DFT results

According to hybrid DFT (HSE06), Gd2B (space group R-3m) has a transverse speed of sound in a polycrystal of 1.656 km/s and an elastic Debye temperature of 186.5 K.
According to DFT (r2SCAN), a single silicon impurity atom in dicobalt boride (space group I4/mcm, #140) (remark: it replaces Co; with a chemical potential of 0.0 eV for the replaced atom) has a heat of solution from its element of -0.07 eV.
At the r²SCAN+rVV10 level, K2CeUS4 (space group P2/m) shows a nearest neighbours (U–S) of 2.83 Å, a nearest neighbours (Ce–S) of 2.87 Å and a nearest neighbours (K–S) of 3.19 Å.
At the DFT-PBEsol level, SnGe3S8 (space group P-4) shows a density of 3.348 g/cm³, a mean distance to the nearest neighbour of 2.244 Å, a lattice constant a of 5.640 Å, a lattice constant c of 9.249 Å and a mean distance from the S site to its 2 nearest neighbours of 2.277 Å.